Simulation summary

CuZnSc₂AlO₆ in P2/m by r2SCAN => unit-cell volume (22 atoms) 253.0 Å³
V₃Mo₃Si₂ in R32 by r2SCAN => unit-cell volume (hexagonal axes) 326.7 Å³, number of atoms in the cell 24
Sr₅Rh₆Ga₆ in Im-3m by r2SCAN => unit-cell volume 726.2 Å³, number of formula units Z 2
Ca₃Ag₇Ge₄ in C2/m by r2SCAN => unit-cell volume 568.1 Å³, number of formula units Z 2, volume per atom 20.29 Å³